Calculations on C2 Y1 (No. 191) with MACE-MPA-0 (machine-learned potential) yield a wavenumber of the lowest-lying optical phonon at the Brillouin zone centre (negative if imaginary) of -374.6 cm^-1. With r²SCAN+rVV10, we obtain for LaScO3(100) covered by TiN(001) (remark: this method failed a lab check: a work of adhesion's change between two substrates) a work of separation (WoS) of 1.06 J/m^2, a work of adhesion Wad (at most 2γ_metal) of 1.06 J/m^2 and a contact angle θ of 114 °.